With r2SCAN+rVV10, we obtain for Na₂GeTeO₆ (space group No. 146) a density of 4.81 g cm⁻³, an energy above the convex hull of competing phases of -45 meV per atom and a cohesive energy (E_coh) of 4.33 eV/atom.
Calculations on Sr₂SbI (space group No. 166) with PBE yield a density of 4.32 g cm⁻³, an energy above the convex hull of competing phases of -20 meV per atom and a cohesive energy (E_coh) of 3.15 eV/atom.
With r²SCAN, we obtain for CsTaF₆ (space group No. 148) a density of 4.88 g cm⁻³, an energy above the convex hull of competing phases of -65 meV per atom and a cohesive energy (E_coh) of 5.25 eV/atom.
Calculations on TlAgCuO4 (space group C2/c) with r²SCAN yield a density of 8.84 g cm⁻³ and a cohesive energy (E_coh) of 3.43 eV/atom.